Calculated properties

## Ta2B (I4/mcm), (312) surface
r²SCAN results
γ_surf: 3.39 J m-2